Computed values

Crystal, Space group, Method, Unit cell volume [Å³], Number of atoms in the cell
BaSnGeH, "P4/nmm, No. 129", r2SCAN+rVV10, 190.9, 8